Ga4(OH)8Cl3F [#1] by DFT-r2SCAN → density 3.25 g/cm^3, formation energy with respect to competing phases 36 meV/atom, cohesive energy (E_coh) 3.87 eV atom⁻¹
Mn4Fe3Al [R-3m] by DFT-r2SCAN → density 6.76 g/cm^3, formation energy with respect to competing phases 147 meV/atom, cohesive energy (E_coh) 3.76 eV atom⁻¹, electronic DOS g(EF) 0.73 per eV per atom